Computed values

| Formula | Space group | Case | Method | Remark | Result |
|---|---|---|---|---|---|
| C₁₆H₁₄O₁₀ | #2 | - | r²SCAN+rVV10 | - | mean C Bader volume 8.8 Å^3; mean H Bader volume 3.2 Å^3; mean O Bader volume 16.5 Å^3 |
| ordered Cs₀.₅Li₀.₅I | #36 | - | r²SCAN+rVV10 | - | energy above the convex hull 4 meV per atom; E_coh per atom 2.91 eV atom⁻¹; crystal density 4.14 g/cm³; formation enthalpy with spin-orbit coupling -1.566 eV atom⁻¹ |
| YNiSi | I41md | Cu substituting for Ni, 1 in 10 | HSE03 | - | DOS within ~0.4 eV of EF 0.535 states/eV per atom |
| 3R-silver aluminate | - | - | HSE06 with spin-orbit coupling where it matters, over all directions | - | CBM effective mass 0.54 m0 |
| Sr₂Ag₉In₃ | #63 | - | r2SCAN | - | dNN(Ag–Ag) 2.76 Å; minimum silver–indium bond distance d_min 2.80 Å; minimum strontium–silver bond distance d_min 3.31 Å |
| CaSc₂MoO₆ | #146 | neutral Sc-on-Mo antisite (Sc_Mo), 40-atom host supercell | LDA | - | total spin moment ms of the cell 5 μB; maximum atom-resolved spin moment 1.190 μB |
| SrZn₂O₃ | #71 | - | r2SCAN | - | Froehlich coupling parameter of the electron polaron 1.68; binding energy of the electron polaron 97 meV; polaron effective mass m*p (electron) 0.42 m0; hole Fröhlich coupling constant 3.90; polaronic binding energy of a hole 232 meV; average ħω_LO 56 meV |
| a-Al₄₀O₆₀ | - | Br-on-O substitution (Br_O), arithmetic mean over sites | HSE06 | this method missed its lab check; a learned potential made the glass; only 1 of 6 sites gave a value | Et − EV, vertical transition 0 → -1 5.03 eV; vertical (Franck–Condon) 0 → -1 transition level below the CBM 0.25 eV; Et − EV, vertical transition -1 → 0 2.10 eV; vertical (Franck–Condon) -1 → 0 transition level below the CBM 3.42 eV |
| Cu₈In₂Sb | #12 | - | LDA | - | DOS within ~0.4 eV of EF 0.252 states/eV per atom |
| Zr₂AsPS₂ | #44 | - | HSE06 | - | calculated E_gap 0.00 eV |
| PdCrSnO₆ | #102 | calculated at 600 K | r2SCAN | - | frequency below which phonons contribute 50% of κL 91 cm-1; frequency below which phonons contribute 90% of κL 212 cm-1 |
| Pd₂Tl | #62 | - | r2SCAN | - | E_f -0.24 eV atom⁻¹ |
| NiIr5Ga6 | P2/m | - | r2SCAN | - | average volume per atom 13.6 Å^3/atom |
| In₈GaBi₂ | #71 | - | r2SCAN | - | Im ε_inter at ħω = 0.5 eV 185; Im ε_inter at ħω = 0.75 eV 111; Im ε_inter at ħω = 1 eV 83; Im ε_inter at ħω = 1.25 eV 70; Im ε_inter at ħω = 1.5 eV 50; Im ε_inter at ħω = 2 eV 22 |
| Tl₂AgCuSe₄ | #82 | - | r²SCAN+rVV10 | - | CIE L* 61; colour parameter a* 3; color parameter b* 8; chroma C* 8 |
| Li₃PSe₃S | #8 | - | PBEsol+SOC | - | calculated E_gap 2.02 eV |
| LiCu₂BiS₄ | #121 | - | LDA | - | calculated E_gap 0.00 eV |
| Ge/Si0.75Ge0.25 on Si(001) | - | - | HSE06 + SOC | - | conduction band step from Ge to Si₀.₇₅Ge₀.₂₅ -0.316 eV; valence band step from Si₀.₇₅Ge₀.₂₅ to Ge 0.796 eV; calculated band gap Eg of Ge 0.455 eV; calculated band gap Eg of Si₀.₇₅Ge₀.₂₅ 0.935 eV |
| MgWS₄ | #13 | (100) in-plane biaxial strain of -3% | r2SCAN | - | a-axis lattice constant 5.905 Å; b lattice parameter 6.956 Å; c-axis lattice parameter 5.829 Å; crystal density 4.667 g/cm³; average distance from each atom to its closest neighbor 2.312 Å; minimum distance from W to its nearest neighbors 2.222 Å |
| Nb₂PtSe₂S₄ | #12 | - | r²SCAN+rVV10 | - | volume-normalised absorption cross-section of a small spherical particle in water over 400–700 nm 7.2 μm²/μm³; volume-normalised absorption cross-section of a small spherical particle in water over 700–1350 nm 5.0 μm²/μm³ |
| a-Zr₁₈.₁₈Al₁₈.₁₈O₆₃.₆₄ | - | C-on-Al substitution (C_Al), arithmetic mean over sites | r2SCAN | the same calculation in HSE06 failed its lab check; a learned potential made the glass | (+1/0) level relative to the valence band maximum 3.58 eV; (0/-1) level relative to the valence band maximum 2.34 eV; (+1/-1) level relative to the valence band maximum 2.96 eV |
| SrMg2Au4 | I4/mmm | - | r2SCAN | - | ε′(633 nm) -8.6; ε2 at 633 nm 23 |
| indium phosphide/Al₀.₁₂₅In₀.₈₇₅P interface, pseudomorphic on InP(001) | - | - | HSE06 + SOC | - | conduction band step from InP to Al0.125In0.875P 0.167 eV; valence band step from Al0.125In0.875P to InP 0.0215 eV; calculated band gap Eg of InP 1.38 eV; calculated band gap Eg of Al0.125In0.875P 1.57 eV |
| Ba₃P₂Se₈ | #14 | N-on-Se substitution (N_Se), Wyckoff 4e, x = 0.12, y = 0.55, z = 0.15 | HSE06 | further charges may be stable | (0/-1) level relative to the valence band maximum 0.53 eV; (0/-1) level's depth below the conduction band minimum 1.50 eV |